[r²SCAN+rVV10 with HSE06 band edges] hafnium trisulfide/In2Se3-oct van der Waals heterostructure: electron barrier from the lower sheet into the upper = 0.733 eV
[HSE06 hybrid DFT] NaGaAs (C2/m, no. 12), under biaxial strain of -3% in the (001) plane, other dimensions fixed: lowest optical phonon at the zone centre (negative if imaginary) = 80.09 cm⁻¹
[r2SCAN meta-GGA] B20 ruthenium monosilicide, 2p core orbital of silicon, reference: silicon, in space group 227: binding energy from the valence band top = 99.59 eV, binding energy shift = 0.80 eV, initial state part of the shift = 0.90 eV, screening part of the shift = -0.10 eV
[r2SCAN meta-GGA] Nb5Ga4 (P6_3/mcm, no. 193): bulk modulus = 171 GPa
[r2SCAN meta-GGA] La3Ta2N6 (I4/mmm, no. 139): rms displacement at 298 K (La, c) = 0.068 Å, rms displacement at 298 K (La, perpendicular to c) = 0.073 Å, rms displacement at 298 K (Ta, c) = 0.061 Å, rms displacement at 298 K (Ta, perpendicular to c) = 0.051 Å, rms displacement at 298 K (N, c) = 0.088 Å, rms displacement at 298 K (N, perpendicular to c) = 0.091 Å
[r2SCAN meta-GGA] TlNiPuS3 (Cmcm, no. 63): net magnetic moment = 0.50 μB/atom
[r²SCAN+U] CsCaUBr6 (P-31c, no. 163): electron density of states mass = 9.4 m_e, effective density of conduction states at 300 K = 7.2e+20 per cm³, distance to the next conduction band of its spin = 0.00 eV, distance to the conduction bottom of the other spin = 0.51 eV, hole density of states mass = 29 m_e, effective density of valence states at 300 K = 3.9e+21 per cm³
[r²SCAN+rVV10] α-Cr2O3(0001) on hexagonal molybdenum diselenide (0001): work of separation = 0.496 J/m², shortest distance across = 2.74 Å, interface dipole = 0.0468 eV